Computed values

Formula	Theory	Result
quartz-type GaAsO4	DFT (PBE)	unit-cell volume 264.1 Å³; number of atoms in the cell 18
antiperovskite ZnNi3C	PET-OMat-S (machine-learned potential)	unit-cell volume 53.22 Å³; number of formula units Z 1